SnGeN2 in I-42d
functional: DFT (PBEsol)
unit cell volume: 226.8 Å³
number of formula units Z: 4